r2SCAN predicts that τ-Ni21B6Sb2 has a magnon bandwidth of 48 meV.
r2SCAN gives orthorhombic AgCrSnS3 (space group Cmcm) a magnon bandwidth of 41 meV.